Simulation summary

compound & space group & case & method & remark & result \\
\hline
SnVO3F & Pmn21 & - & r²SCAN+rVV10 & the magnetic order is undecided & net magnetic moment 0.33 μB per atom \\
AuAlSe$_{2}$ & C2 & - & r²SCAN+rVV10 & - & layer electron affinity 3.25 eV; layer thickness between outermost nuclei 5.49 Å; layer spacing in the crystal 7.49 Å; shortest contact between layers 3.59 Å \\
Gd$_{2}$P$_{3}$N$_{7}$ & P-42$_{1}$m & - & r²SCAN shifted to the HSE06 gap & - & refractive index at long wavelengths 2.16; electronic permittivity 4.66; refractive index at 589 nm 2.20; birefringence at long wavelengths 0.085; birefringence at 589 nm 0.093; Abbe number 41 \\
ZnHfO$_{3}$(11-26) surface & R-3c & - & r²SCAN & - & surface energy 1.38 J/m² \\
Ag2GaBS4 & I-4 & neutral Ag vacancy & r²SCAN & - & change of the net moment by a vacancy 0.00 μB \\
LaNiPdSnSb & P4/nmm & - & r²SCAN & - & quadrupole coupling size (Sb) 32.3 MHz; highest NQR line (Sb) 9.70 MHz \\
Nb$_{3}$Ti$_{2}$Mo$_{4}$ & P-3m1 & same cell size and shape as Nb$_{3}$W$_{2}$Mo$_{4}$ & r²SCAN & - & resistivity at 300 K 37.6 μΩ cm \\
K2LaCeS4 & P2/m & - & r²SCAN+rVV10 & - & mean Bader charge (K) 0.81 e; mean Bader charge (La) 1.92 e; mean Bader charge (Ce) 1.89 e; mean Bader charge (S) -1.35 e \\
cubic diamond (carbon) & - & As–H complex (As$_\text{C}$–H$_\text{i}$) & HSE & - & binding energy (positive if they attract) (Fermi level at mid-gap) -0.15 eV; binding energy (positive if they attract) (Fermi level at the conduction band's bottom) 0.91 eV; binding energy (positive if they attract) (between neutral defects) 2.29 eV \\
CuCdBS3 & Cc & (001) surface & r²SCAN+rVV10 & may be polar & surface energy 0.65 J/m² \\
In$_{5}$P$_{2}$AsSb$_{2}$(100) surface & Imm2 & 6.5 Å thick & GGA-PBEsol & - & calculated smallest direct gap 0.546 eV \\
CaSi$_{7}$N$_{10}$ & Pc & - & r²SCAN & - & largest Pockels coefficient 4.61 pm/V; largest n3r 35.7 pm/V; largest n3r over the permittivity along the field 1.73 pm/V \\
Ca$_{2}$Ir$_{3}$Sn & R-3m & - & r²SCAN & - & shear modulus 55.2 GPa; Young's modulus 147 GPa; Poisson ratio 0.33; density 11.2 g/cm³; hydrostatic bulk modulus 144 GPa; universal anisotropy index 0.41 \\
ZnGaAlTe$_{4}$ & I-4 & at T = 600 K & r²SCAN+rVV10 & - & lattice thermal conductivity (a) 2.5 W/(m K); lattice thermal conductivity (b) 2.5 W/(m K); lattice thermal conductivity (c) 2.8 W/(m K) \\
Ta$_{2}$O$_{5}$(100) (C2/c)/TlF(100) (Pbcm) stack & - & - & r²SCAN+rVV10 & - & work of separation 0.758 J/m²; shortest distance across 2.08 Å; interface dipole 1.96 eV \\
Ti$_{5}$Ga$_{2}$(112) surface & P2$_{1}$/m & - & GGA-PBEsol & - & surface energy 2.03 J/m² \\
Y2ScInP4 & I-4m2 & - & PET-MAD-S 1.6 (machine-learned potential) & - & shear modulus (Hill average) 45.78 GPa; Young's modulus (Hill average) 116.6 GPa; elastic constant C11 191.6 GPa; elastic constant C12 30.50 GPa; elastic constant C13 39.11 GPa; elastic constant C33 171.9 GPa \\
C$_{4}$H$_{6}$CuN$_{6}$Na$_{2}$O$_{4}$ & P2/c & - & r²SCAN+rVV10 & - & formation energy -0.49 eV per atom \\
Pb$_{2}$Bi$_{2}$S$_{5}$ & - & free-standing 2D crystal, bilayer, 180° twist, S above subsurface S & sX-LDA & - & calculated band gap 0.98 eV \\
K$_{4}$IO$_{6}$ & R-3c & - & r²SCAN & - & field gradient Vzz (I) -1.02 ×10²¹ V/m²; field gradient's asymmetry (I) 0.00; quadrupole coupling size (I) 17.0 MHz; highest NQR line (I) 5.11 MHz; field gradient Vzz (O) 12.1 ×10²¹ V/m²; field gradient's asymmetry (O) 0.70 \\
Ni6InAs & P4/mmm & - & r²SCAN & - & states at the Fermi level per eV per atom of its element (Ni 3d) 0.71; states at the Fermi level per eV per atom of its element (In 5s) 0.049; states at the Fermi level per eV per atom of its element (In 5p) 0.048; states at the Fermi level per eV per atom of its element (As 4s) 0.002; states at the Fermi level per eV per atom of its element (As 4p) 0.13 \\
B2 SmCd & - & - & r²SCAN & - & interband ε2 (0.5 eV) 25; interband ε2 (0.75 eV) 22; interband ε2 (1 eV) 24; interband ε2 (1.25 eV) 27; interband ε2 (1.5 eV) 19; interband ε2 (2 eV) 16 \\
HfRh$_{2}$Zn & P4/mmm & - & LDA & - & formation energy -0.85 eV per atom \\
K$_{3}$Ag$_{4}$Te$_{4}$ & Pbam & neutral Te-site vacancy (V$_\text{Te}$) & r²SCAN+rVV10 & - & change of the net moment by a vacancy 0.00 μB \\
Y(SeO$_{3}$)F & P-1 & - & r²SCAN & - & elastic constant (C45) -4.5 GPa; elastic constant (C46) -0.4 GPa; elastic constant (C56) -0.1 GPa \\
Zr$_{8}$O$_{7}$NS$_{8}$ & P-4m2 & - & r²SCAN & - & formation energy -2.58 eV per atom \\
KHgIn$_{3}$ & I4mm & - & r²SCAN & - & interband ε2 (0.5 eV) 23; interband ε2 (0.75 eV) 21; interband ε2 (1 eV) 19; interband ε2 (1.25 eV) 29; interband ε2 (1.5 eV) 15; interband ε2 (2 eV) 23 \\
Ba$_{4}$Ga$_{2}$O$_{7}$ & P2$_{1}$/c & O-site vacancy (V$_\text{O}$), 4e position (0.01, 0.66, 0.18), grown under conditions most conducive to this defect & r²SCAN with HSE06 band edges & further charges may be stable & formation energy with Fermi level at valence band top (charge +2) -5.29 eV; formation energy with Fermi level at valence band top (charge +1) -1.86 eV; formation energy with Fermi level at valence band top (charge 0) 0.93 eV \\
AgBiGeTe3 & Imm2 & - & r²SCAN+rVV10 & - & plasmonic quality −ε1/ε2 at 633 nm 0.35; sunlight absorbed by an opaque piece 29 %; daylight through a 10 nm film 9 %; width of hyperbolic range 0.00 eV; mean interband ε2 from 800 to 2500 nm 47 \\
Sr$_{2}$Os$_{3}$B$_{5}$ & C2 & - & r²SCAN & - & states at the Fermi level per eV per atom of its element (Sr 4d) 0.32; states at the Fermi level per eV per atom of its element (Os 5d) 0.52; states at the Fermi level per eV per atom of its element (B 2p) 0.16 \\
MgTaCoIr & F-43m & - & r²SCAN & - & net magnetic moment 0.00 μB per atom \\
scheelite-type europium(II) molybdate & - & - & r²SCAN & - & vibrational free energy (50 K) 62 meV/atom; vibrational free energy (100 K) 59 meV/atom; vibrational free energy (200 K) 47 meV/atom; vibrational free energy (298 K) 27 meV/atom; vibrational free energy (600 K) -73 meV/atom; vibrational free energy (1000 K) -260 meV/atom \\